{"formula": "Ca2Ni2Al3", "sg": "C2/m", "xc": "r²SCAN", "unscreened plasma energy of free electrons [eV]": 4.12, "least unscreened plasma energy over polarisations [eV]": 3.08, "lowest plasmon [eV]": 13.53, "plasmonic quality −ε1/ε2 at 633 nm": 0.19, "sunlight absorbed by an opaque piece [%]": 42, "daylight through a 10 nm film [%]": 32}
{"formula": "W2MoSe2S4", "sg": "P-6m2", "xc": "r2SCAN+rVV10 with HSE06 band edges", "remark": "only lower bounds", "p type limit above valence band [eV]": -2.16, "n type limit below conduction band [eV]": -1.19}
{"formula": "CaHgO2", "sg": "R-3m", "case": "at a temperature of 600 K", "xc": "r²SCAN", "median free path (heat carriers) [nm]": 21, "median speed (heat carriers) [km/s]": 2.9, "median lifetime (heat carriers) [ps]": 8.2}
{"formula": "Cd4MgSTe4", "sg": "R3m", "xc": "PBEsol", "remark": "without LO-TO splitting", "top optical phonon [cm-1]": 277}
{"formula": "Mg4Hg2S5Se", "sg": "P3m1", "xc": "HSEsol", "theoretical band gap [eV]": 1.15}
{"formula": "Ra2CePtO6", "sg": "Fm-3m", "xc": "r²SCAN", "highest NQR line (O) [MHz]": 1.95}
{"formula": "NbBi2Sb", "sg": "C2/m", "xc": "r2SCAN+rVV10", "net moment [μB/atom]": 0.00}
{"formula": "cubic perovskite CsSrF3", "xc": "r²SCAN", "electron Frohlich coupling": 6.86, "mean longitudinal polar phonon [meV]": 26}
{"formula": "LaPd2Ge2", "sg": "I4/mmm", "xc": "r²SCAN", "field gradient Vzz (La) [×10²¹ V/m²]": -0.76, "field gradient's asymmetry (La)": 0.00, "quadrupole coupling size (La) [MHz]": 3.80, "highest NQR line (La) [MHz]": 0.813, "field gradient Vzz (Ge) [×10²¹ V/m²]": 6.49, "field gradient's asymmetry (Ge)": 0.00}
{"formula": "RuZnSn4", "sg": "I4/mcm", "xc": "r²SCAN", "states at the Fermi level per eV per atom of its element (Ru 4d)": 0.52, "states at the Fermi level per eV per atom of its element (Zn 3d)": 0.002, "states at the Fermi level per eV per atom of its element (Sn 5s)": 0.084, "states at the Fermi level per eV per atom of its element (Sn 5p)": 0.12}
{"formula": "Sr2MgAu3Zn4", "sg": "P-4m2", "xc": "r²SCAN", "permittivity at 633 nm (ε1)": -16, "permittivity at 633 nm (ε2)": 14}
{"formula": "NiCu5Au6", "sg": "Immm", "xc": "r²SCAN", "resistivity times mean free path along worst axis [×10⁻¹⁶ Ω m²]": 10.2}
{"formula": "beta-Si3N4", "sg": "P6_3/m", "case": "Si_N center", "xc": "HSE06", "remark": "shallow levels aren't counted", "highest stable charge [e]": 2, "lowest stable charge [e]": -1}
{"formula": "Y5Sn13", "sg": "Immm", "xc": "r²SCAN", "plasma frequency [eV]": 3.77, "rms Fermi velocity [×10⁵ m/s]": 6.28, "resistivity times mean free path [×10⁻¹⁶ Ω m²]": 24.2, "lowest plasma frequency [eV]": 1.90, "highest plasma frequency [eV]": 4.63, "resistivity times mean free path along best axis [×10⁻¹⁶ Ω m²]": 16.8}
{"formula": "CaPd3Sb", "sg": "Imma", "xc": "r²SCAN", "mean Bader basin volume (Ca) [Å³]": 13.6, "mean Bader basin volume (Pd) [Å³]": 20.6, "mean Bader basin volume (Sb) [Å³]": 23.7}
{"formula": "C16H4Cl4N4", "sg": "P-1", "xc": "r2SCAN+D3(BJ)-ATM", "energy of formation [eV/atom]": 0.06}
{"formula": "MnCo7", "sg": "Fm-3m", "case": "Co diffusion via vacancies, path: the easiest", "xc": "r2SCAN on a learned potential's paths", "migration barrier [eV]": 0.94}
{"formula": "Na3MnF6", "sg": "P21/c", "xc": "r2SCAN+U", "other spins edge below the valence band top [eV]": 2.19, "other spins edge above the conduction band bottom [eV]": 2.09}
{"formula": "(10-14)-oriented SrPdCuAl surface", "sg": "R3m", "case": "outermost layer Cu, subsurface SrAl and, on the other side, outermost layer Pd, subsurface SrAl", "xc": "r²SCAN", "mean surface energy [J/m²]": 0.92, "mean tensile surface stress averaged over directions [N/m]": 0.6}
{"formula": "Ca2Al2Sn2O9", "sg": "Pbcn", "case": "Va_Al center, under the most favorable growth conditions for the defect", "xc": "r2SCAN with HSE06 band edges", "remark": "further charges may be stable", "formation energy with Fermi level at valence band top (charge -3) [eV]": 14.11}
{"formula": "La6GaSn", "sg": "P4/mmm", "xc": "r²SCAN", "mean Bader charge (La) [e]": 0.59, "mean Bader charge (Ga) [e]": -1.72, "mean Bader charge (Sn) [e]": -1.83}
{"formula": "Y3Zr3RuBi2", "sg": "P-62m", "xc": "r2SCAN+rVV10", "magnetisation [T]": 0.15, "spin polarisation at Fermi level [%]": -10}
{"formula": "Sr3BiO6", "sg": "R-3", "xc": "r²SCAN", "vibrational free energy (50 K) [meV/atom]": 46, "vibrational free energy (100 K) [meV/atom]": 44, "vibrational free energy (200 K) [meV/atom]": 30, "vibrational free energy (298 K) [meV/atom]": 6, "vibrational free energy (600 K) [meV/atom]": -105, "vibrational free energy (1000 K) [meV/atom]": -310}
{"formula": "La2GeSi3", "sg": "Fmmm", "xc": "r²SCAN", "states at the Fermi level [per eV per atom]": 0.66}
{"formula": "BaAl4Te7", "sg": "Pmn2_1", "xc": "r2SCAN+rVV10", "field gradient Vzz (Ba) [×10²¹ V/m²]": -2.78, "field gradient's asymmetry (Ba)": 0.69, "quadrupole coupling size (Ba) [MHz]": 15.9, "highest NQR line (Ba) [MHz]": 8.54}
{"formula": "LaGdO2", "sg": "R-3m", "case": "(10-17) surface", "xc": "r²SCAN", "work function [eV]": 2.58}
{"formula": "α-quartz SiO2", "sg": "P3_221", "case": "Hf_Si-Va_O complex", "xc": "HSE06", "remark": "Hf_Si–v_O(+2) may not be converged", "metastable transition level above valence band (+2/+1) [eV]": 3.93, "metastable transition level below conduction band (+2/+1) [eV]": 3.85}
{"formula": "CaMnTi8(PO4)12", "sg": "R-3", "xc": "r2SCAN+U", "volume [Å³/atom]": 12.8}
{"formula": "Ba3Nb16O23", "sg": "Cmmm", "xc": "r²SCAN", "electrons per atom (filled shells, Ba 5p)": 5.9, "band centre from the Fermi level (filled shells, Ba 5p) [eV]": -13.53, "electrons per atom (filled shells, Nb 4d)": 3.4, "band centre from the Fermi level (filled shells, Nb 4d) [eV]": -3.62, "electrons per atom (filled shells, O 2p)": 4.9, "band centre from the Fermi level (filled shells, O 2p) [eV]": -5.79}
{"formula": "AgInP2Se6", "sg": "P-31c", "xc": "r2SCAN+rVV10", "energy above hull [meV/atom]": 0.0, "cohesive energy [eV/atom]": 3.23, "density [g/cm³]": 5.14}
{"formula": "CaZrIr2", "sg": "P4/mmm", "xc": "r²SCAN", "elastic constant (C11) [GPa]": 208, "elastic constant (C12) [GPa]": 90.8, "elastic constant (C13) [GPa]": 93.4, "elastic constant (C33) [GPa]": 190, "elastic constant (C44) [GPa]": 59.3, "elastic constant (C66) [GPa]": 65.4}
{"formula": "Y6Ru2Ga", "sg": "Immm", "xc": "r²SCAN", "energy of formation [eV/atom]": -0.39}